compound & symmetry & theory & remark & ΔEf [eV per atom] & experiment \\
\hline
hexagonal intermetallic MgGa2 & P6_3/mmc & DFT-r2SCAN & - & -0.15 & MgGa2 (phase not stated): formation enthalpy -27.72 kJ/mol, or -0.09575 eV/atom (derived from measured fusion and liquid mixing enthalpies, fusion and mixing calorimetry) \\
tetragonal lithium gold bromide LiAu2Br4 & P-42m & rev-vdW-DF2 & - & -0.43 & - \\
hexagonal lanthanum iodide LaI & P6_3/mmc & MACE-MPA-0 (machine-learned potential) & - & -1.19 & - \\
rhombohedral BaHf(BO3)2 & R-3c & DFT-r2SCAN & - & -3.21 & - \\
hexagonal intermetallic Ba3Au & P6_3/mcm & DFT-r2SCAN & - & -0.41 & - \\
orthorhombic cesium lead fluoride Cs2PbF4 & Aea2 & DFT-r2SCAN & - & -2.75 & - \\
Ga2Sb2Se3Te3 & Cm & DFT-r2SCAN & doubtful: it includes the strain energy of another functional's geometry & -0.25 & - \\
ThOs2Al & R-3m & DFT-r2SCAN & - & -0.36 & - \\
tetragonal potassium sodium chloride K3NaCl4 & P4/mbm & DFT-r2SCAN & - & -2.17 & - \\
monoclinic Co2Ni2GeSi3 & Pm & DFT-PBEsol & - & -0.55 & - \\
cubic perovskite RbMnCl3 & - & DFT-r2SCAN & - & -1.92 & RbMnCl3 (hexagonal, hexagonal BaTiO3 type, P63/mmc): formation enthalpy -224.7 kcal/mol, or -1.949 eV/atom (298 K, solution calorimetry) \\
tetragonal intermetallic Au2CdAl2 & P-4m2 & DFT-r2SCAN & - & -0.14 & - \\
CdCl2-type CdBr2 & R-3m & HSE06+D3 & - & -0.99 & formation enthalpy -316 kJ/mol (298 K) \\
A15 Mo3Al & Pm-3n & BLYP & - & -0.24 & - \\
tetragonal intermetallic BaIrSn3 & I4mm & DFT-r2SCAN & - & -0.58 & - \\
rhombohedral Rb2Sr(SeO4)2 & R-3m & DFT-r2SCAN & - & -1.70 & - \\